- Sc4Pd3 (R-3m): DFT (r2SCAN) Bader volume averaged over Sc sites 12.3 Å³, Bader volume averaged over Pd sites 29.6 Å³